Simulation summary

V2SnO6 in P-31m, No. 162, nonmagnetic calculation
functional: LAK
remark: doubtful: it includes the strain energy of another functional's geometry
ΔE with respect to the FM-initialized state: 282.7 meV per V atom

VIn3O6 in R3, No. 146, antiferromagnetic order between adjacent (10-11) planes
functional: r2SCAN
remark: doubtful: it includes the strain energy of another functional's geometry
ΔE with respect to the FM-initialized state: 0.23 meV per V atom